{"formula": "TiMoPtAl", "sg": "Pmmm", "xc": "optB88-vdW", "calculated band gap [eV]": 0.00}